First-principles data

BaNiP in P21/c by r²SCAN => E_hull 0.0 meV per atom, cohesive energy 4.37 eV/atom, Fermi-level density of states 0.03 per eV per atom, bare Sommerfeld coefficient 0.21 mJ/(mol K²), mass density 5.59 g/cm^3
Ga3RuSn2Y3 in No. 189 by r²SCAN => E_hull 36 meV per atom, cohesive energy 4.44 eV/atom, Fermi-level density of states 0.29 per eV per atom, bare Sommerfeld coefficient 6.12 mJ/(mol K²), mass density 6.85 g/cm^3, E_form (SOC) -0.702 eV/atom
TiPdSi in P21/m by r²SCAN => E_hull 10 meV per atom, cohesive energy 5.34 eV/atom, Fermi-level density of states 0.37 per eV per atom, bare Sommerfeld coefficient 2.64 mJ/(mol K²), mass density 6.85 g/cm^3
Y5Rh2Bi in I4/mcm by r²SCAN => E_hull 25 meV per atom, cohesive energy 4.99 eV/atom, Fermi-level density of states 0.80 per eV per atom, bare Sommerfeld coefficient 15.04 mJ/(mol K²), mass density 6.89 g/cm^3, E_form (SOC) -0.757 eV/atom
HSc2 in No. 33 by r²SCAN => E_hull 14 meV per atom, cohesive energy 3.82 eV/atom, Fermi-level density of states 0.61 per eV per atom, bare Sommerfeld coefficient 4.29 mJ/(mol K²), mass density 2.93 g/cm^3
C2HfLaN5Si4 in No. 36 by r²SCAN, harmonic => ratio of upper to lower edge energy of the lowest-energy phonon gap with the r2SCAN meta-GGA (taken as 1 if gapless) 1, zero-point energy (ZPE) calculated with r2SCAN 94.5 meV per atom, r²SCAN-calculated S_vib at 298 K 192 J/(mol K)
Ca4Al2N in I41/amd by r²SCAN => E_hull 0.0 meV per atom, cohesive energy 3.48 eV/atom, Fermi-level density of states 0.27 per eV per atom, bare Sommerfeld coefficient 4.41 mJ/(mol K²), mass density 2.27 g/cm^3
ferroelectric lithium metaniobate (LiNbO3) by r²SCAN => phonon entropy Sph(50 K) 3.0 J/(mol K), phonon entropy Sph(100 K) 16.0 J/(mol K), phonon entropy Sph(200 K) 52.5 J/(mol K), phonon entropy Sph(298 K) 86.5 J/(mol K), phonon entropy Sph(600 K) 160.5 J/(mol K), phonon entropy Sph(1000 K) 221.0 J/(mol K); vs measured: standard entropy = 85.4 J/(mol K) (hexagonal, 298 K)
B4La2Mn3Ti in No. 21 by PBEsol+DMFT => electronic specific heat coefficient Cel/T 38.64 mJ/(mol K²)
RuS2 in P42/mnm by PBEsol+DMFT => electronic specific heat coefficient Cel/T 3.024 mJ/(mol K²)
Ga3IrV12 in No. 47 by r²SCAN => E_hull 25 meV per atom, cohesive energy 4.81 eV/atom, Fermi-level density of states 1.06 per eV per atom, bare Sommerfeld coefficient 40.0 mJ/(mol K²), mass density 7.80 g/cm^3, E_form (SOC) -0.327 eV/atom
CdHoLiP2 in No. 156 by PET-OMat, harmonic, at constant volume, on a structure that the potential relaxed and DFT didn't => harmonic heat capacity at 298 K by a learned potential 113.5 J/(mol K)
BaIn6Mg6 in No. 71 by r²SCAN => E_hull 30 meV per atom, cohesive energy 2.30 eV/atom, Fermi-level density of states 0.31 per eV per atom, bare Sommerfeld coefficient 9.5 mJ/(mol K²), mass density 4.95 g/cm^3
TaZnAl in Amm2 by r²SCAN => E_hull 16 meV per atom, cohesive energy 4.66 eV/atom, Fermi-level density of states 0.18 per eV per atom, bare Sommerfeld coefficient 1.29 mJ/(mol K²), mass density 10.12 g/cm^3, E_form (SOC) -0.326 eV/atom
amorphous Al50Y50 oxide by r²SCAN+rVV10 (remark: a learned potential made the glass) => vibrational entropy at 300 K 2.12 k_B per atom, ZPE 75.1 meV per atom
IrPt3Sn4 in No. 10 by r²SCAN => E_hull 0.0 meV per atom, cohesive energy 5.18 eV/atom, Fermi-level density of states 0.39 per eV per atom, bare Sommerfeld coefficient 7.36 mJ/(mol K²), mass density 12.95 g/cm^3, E_form (SOC) -0.496 eV/atom
AlRuSc2 in No. 225 by GGA-PBEsol => min. optical phonon freq. at Γ (imag. as negative) 121.8 1/cm, directionally averaged linear coefficient of thermal expansion (CTE) at 300 K 9.912 ppm/°C, mode-averaged Grüneisen parameter at T = 300 K 1.599, Cp at 300 K 94.36 J/(mol K), S(298.15 K) 121.12 J/(mol K)
ordered GeTe0.5Se0.5 in No. 26 by r²SCAN+rVV10 => isochoric heat capacity CV at T = 50 K 24.4 J/(mol K), isochoric heat capacity CV at T = 100 K 40.0 J/(mol K), isochoric heat capacity CV at T = 200 K 47.0 J/(mol K), isochoric heat capacity CV at T = 298 K 48.6 J/(mol K), isochoric heat capacity CV at T = 600 K 49.6 J/(mol K), isochoric heat capacity CV at T = 1000 K 49.8 J/(mol K)
Fe4MgTi in No. 216, +1% uniaxial strain along [111], other dimensions held by PBEsol+DMFT => electronic specific heat coefficient Cel/T 68.10 mJ/(mol K²)
Cl8Fe2KMg in No. 12 by r²SCAN+U+rVV10 => E_hull 88 meV per atom, Fermi-level density of states 0.74 per eV per atom, bare Sommerfeld coefficient 20.8 mJ/(mol K²), mass density 2.43 g/cm^3
N3O2Ti8 in No. 12 by PBEsol+DMFT => electronic specific heat coefficient Cel/T 21.52 mJ/(mol K²)
Ni4Pt3 in No. 12 by PBEsol+DMFT => electronic specific heat coefficient Cel/T 69.566 mJ/(mol K²)
CeInNi in No. 189 by r²SCAN => E_hull 0.0 meV per atom, cohesive energy 4.16 eV/atom, Fermi-level density of states 1.41 per eV per atom, bare Sommerfeld coefficient 9.93 mJ/(mol K²), mass density 8.20 g/cm^3
GaRh2V in No. 139 by PBEsol+DMFT => electronic specific heat coefficient Cel/T 13.744 mJ/(mol K²)
Ge2LaPdRh in No. 129 by r²SCAN, harmonic, at constant volume => lattice specific heat at 298 K in the harmonic approximation (r2SCAN) 119.0 J/(mol K)
Ca3Sn4Y3 in No. 38 by r²SCAN => E_hull 92 meV per atom, cohesive energy 3.91 eV/atom, Fermi-level density of states 0.51 per eV per atom, bare Sommerfeld coefficient 12.1 mJ/(mol K²), mass density 4.84 g/cm^3, E_form (SOC) -0.744 eV/atom
AgF3 in Pnma by r²SCAN => phonon entropy Sph(50 K) 10.4 J/(mol K), phonon entropy Sph(100 K) 34.4 J/(mol K), phonon entropy Sph(200 K) 78.4 J/(mol K), phonon entropy Sph(298 K) 111.2 J/(mol K), phonon entropy Sph(600 K) 175.6 J/(mol K), phonon entropy Sph(1000 K) 225.6 J/(mol K)
SrZn12 in No. 226 by r²SCAN, harmonic => ratio of upper to lower edge energy of the lowest-energy phonon gap with the r2SCAN meta-GGA (taken as 1 if gapless) 1, zero-point energy (ZPE) calculated with r2SCAN 25.9 meV per atom, r²SCAN-calculated S_vib at 298 K 481 J/(mol K)
Al2CaLa in No. 225 by r²SCAN => min. optical phonon freq. at Γ (imag. as negative) 154.2 1/cm, directionally averaged linear coefficient of thermal expansion (CTE) at 300 K 13.99 ppm/°C, mode-averaged Grüneisen parameter at T = 300 K 1.272, Cp at 300 K 98.12 J/(mol K), S(298.15 K) 147.44 J/(mol K)
O12Rh2Y5 in No. 12, at 8 GPa by PBEsol+DMFT => electronic specific heat coefficient Cel/T 70.78 mJ/(mol K²)
TiCrAl6 in P4/mmm by PBEsol+DMFT => electronic specific heat coefficient Cel/T 104.72 mJ/(mol K²)
ordered Al0.4Ga0.6N in No. 44 by r²SCAN => min. optical phonon freq. at Γ (imag. as negative) 135.3 1/cm, directionally averaged linear coefficient of thermal expansion (CTE) at 300 K 3.159 ppm/°C, mode-averaged Grüneisen parameter at T = 300 K 0.775, Cp at 300 K 33.00 J/(mol K), S(298.15 K) 27.40 J/(mol K)